First-principles data

Formula	Space group	Theory	Result
Zr4VN4	I4/m	DFT-r2SCAN	magnitude of e²qQ/h at the V site 3.14 MHz; V NQR frequency ν_NQR (highest line) 0.673 MHz; EFG Vzz (N) -0.97 ×10²¹ V/m²; asymmetry parameter of the electric field gradient at N 0.74; magnitude of e²qQ/h at the N site 0.477 MHz; N NQR frequency ν_NQR (highest line) 0.446 MHz
orthorhombic LaScIr	Pnma, #62	DFT-r2SCAN	magnitude of e²qQ/h at the Sc site 6.99 MHz; Sc NQR frequency ν_NQR (highest line) 1.35 MHz
rhombohedral KOsBr6	R-3m, #166	r²SCAN+rVV10	magnitude of e²qQ/h at the Br site 303 MHz; Br NQR frequency ν_NQR (highest line) 152 MHz
ThCr2Si2-type BaCo2As2	-	DFT-r2SCAN	magnitude of e²qQ/h at the Co site 17.7 MHz; Co NQR frequency ν_NQR (highest line) 3.49 MHz; EFG Vzz (As) -0.87 ×10²¹ V/m²; asymmetry parameter of the electric field gradient at As 0.58; magnitude of e²qQ/h at the As site 6.52 MHz; As NQR frequency ν_NQR (highest line) 3.44 MHz
tetragonal SrCa2Ag3	P4/mmm, #123	DFT-r2SCAN	magnitude of e²qQ/h at the Ca site 0.838 MHz; Ca NQR frequency ν_NQR (highest line) 0.180 MHz
triclinic HgInAlTe2Se2	P1, #1	r²SCAN+rVV10	magnitude of e²qQ/h at the Al site 2.57 MHz; Al NQR frequency ν_NQR (highest line) 0.747 MHz
Rb2GaTe3O12	R-3m	DFT-r2SCAN	magnitude of e²qQ/h at the Ga site 0.386 MHz; Ga NQR frequency ν_NQR (highest line) 0.193 MHz; EFG Vzz (Te) -21.3 ×10²¹ V/m²; asymmetry parameter of the electric field gradient at Te 0.18
monoclinic C4H8BF4LiO	P21/c, #14	r²SCAN+rVV10	magnitude of e²qQ/h at the B site 0.496 MHz; B NQR frequency ν_NQR (highest line) 0.250 MHz; EFG Vzz (O) -18.9 ×10²¹ V/m²; asymmetry parameter of the electric field gradient at O 0.89; magnitude of e²qQ/h at the O site 11.7 MHz; O NQR frequency ν_NQR (highest line) 3.14 MHz
trigonal CaEuAu2Bi2	P3m1, #156	r²SCAN+rVV10	magnitude of e²qQ/h at the Eu site 70.6 MHz; Eu NQR frequency ν_NQR (highest line) 21.2 MHz
NaInTe2	I4/mcm	r²SCAN+rVV10	magnitude of e²qQ/h at the In site 35.7 MHz; In NQR frequency ν_NQR (highest line) 5.96 MHz; EFG Vzz (Te) -34.4 ×10²¹ V/m²; asymmetry parameter of the electric field gradient at Te 0.30
orthorhombic PdPt5Zn2	Pbam, #55	DFT-r2SCAN	magnitude of e²qQ/h at the Zn site 0.986 MHz; Zn NQR frequency ν_NQR (highest line) 0.284 MHz
tetragonal La2PdAg3Sn4	P-4m2, #115	DFT-r2SCAN	magnitude of e²qQ/h at the Pd site 22.2 MHz; Pd NQR frequency ν_NQR (highest line) 6.67 MHz